Simulation summary

formula & space group & functional & remark & result \\
\hline
SrNi2Ir3 & P6/mmm & r2SCAN & - & unit-cell volume (6 atoms) 97.20 Å³ \\
MoSSe & P-3m1 & PET-OMAD-S+D3(BJ) (machine-learned potential) & - & unit cell volume 104.0 Å³; number of formula units Z 2 \\
Zr6C2PN & R3 & PET-OMAD-S (machine-learned potential) & - & cell volume (hexagonal axes) 478.0 Å³; number of atoms in the cell 30 \\
Pt4ZnSi3 & Pm & r2SCAN & - & cell volume V 120.6 Å³; number of formula units Z 1 \\
skippenite (Bi2TeSe2) & R-3m & HSE06+D3 & - & conventional cell volume (hexagonal axes) 433.9 Å³; number of formula units Z 3 \\
Pd2Au3Cu2Si3 & P2/m & MACE-MPA-0 (machine-learned potential) & - & volume of the unit cell 158.0 Å³; number of atoms in the cell 10 \\
Cu3Cd & Pm-3m & PBEsol & - & unit cell volume 53.27 Å³; number of formula units Z 1 \\
C14H6CrO6S & P-1 & r²SCAN+rVV10 & - & cell volume (Z = 2) 669.2 Å³ \\
LaRhTeO6 & P-31c & r²SCAN+rVV10 & - & volume of the conventional unit cell 244.4 Å³; number of atoms in the cell 18; volume per atom 13.58 Å³ \\
Tl2LaInCl6 & P2_1/c & r²SCAN+rVV10 & - & unit cell volume (20 atoms) 635.6 Å³ \\
SnHfS4 & Cmmm & PET-OMAD-S (machine-learned potential) & - & cell volume (12 atoms) 269.1 Å³ \\
Cs2TeBr3Cl3 & Cm & PBEsol & doubtful: it relaxed to a cell whose proportions differ from the given one's by over 8% & unit-cell volume 609.0 Å³; number of formula units Z 2 \\
NbV4Co5 & P4/mmm & BEEF-vdW & - & unit cell volume 122.5 Å³; number of formula units Z 1; volume per atom 12.25 Å³ \\
WVSi4 & P4/mmm & PBE & - & volume of the conventional unit cell (6 atoms) 80.05 Å³ \\
titanium(IV) oxide & Pnma & PBEsol & - & unit cell volume 198.4 Å³; number of formula units Z 4; volume per atom 16.53 Å³ \\
KPt2Be2 & I4/mmm & r2SCAN & - & unit cell volume 196.9 Å³; number of formula units Z 2 \\
BaSrCa2Zn2N4 & Amm2 & HISS & - & unit cell volume 371.6 Å³; number of atoms in the cell 20 \\
Sm6OsO12 & R-3 & r2SCAN & - & unit cell volume (hexagonal axes, 57 atoms) 826.5 Å³ \\
cubic sodium trifluorozincate & - & PBE & - & volume of the conventional unit cell (Z = 1) 66.60 Å³ \\
HfPdNiAl & P63mc & AM05 & - & unit cell volume 122.0 Å³; number of formula units Z 2 \\
GdAgSe2 & I4_1md & PBEsol & - & unit cell volume 385.7 Å³; number of atoms in the cell 16 \\
aluminium arsenide & P4_2/mnm & HSE06 & - & unit cell volume 192.5 Å³; number of formula units Z 4; volume per atom 24.06 Å³ \\
CaWAs2 & P6_3/mmc & r2SCAN & - & volume of the conventional unit cell (8 atoms) 161.1 Å³; volume per atom 20.14 Å³ \\
Ag3Pt5 & Amm2 & r2SCAN & - & conventional cell volume 255.3 Å³; number of formula units Z 2 \\
Ga3P2As & C222 & r²SCANh & - & unit cell volume (24 atoms) 502.6 Å³ \\
TiV3Mo4Pd4 & I4mm & SevenNet-0 (machine-learned potential) & - & cell volume V (Z = 2) 359.0 Å³ \\
Lu2Se3 & Ia-3 & r2SCAN & - & unit cell volume (Z = 16) 2185 Å³ \\
Cu4NiAl3S8 & P-4 & r2SCAN & - & unit cell volume 289.6 Å³; number of formula units Z 1 \\
Ba3Mg2Ag7 & R-3m & r2SCAN & - & unit cell volume (hexagonal axes) 901.1 Å³; number of atoms in the cell 36 \\
MgAgAs-type TiPtGe & - & LDA & - & cell volume (Z = 4) 202.4 Å³ \\
Zr2Sn2PtS10 & P-3m1 & PET-OMat-S+D3(BJ) (machine-learned potential) & - & unit cell volume (Z = 1) 318.6 Å³; volume per atom 21.24 Å³ \\
SrInClBr2 & P2_1/m & PBEsol & - & unit cell volume (Z = 2) 323.6 Å³ \\